Calculated properties

We ran DFT (r2SCAN) on anti-Th3P4-type La4Sb3 and found that its volume of the conventional unit cell (Z = 4) is 919.8 Å³.
When ZnO (P63mc) is calculated with DFT (r2SCAN), the unit cell volume (Z = 4) is 94.40 Å³.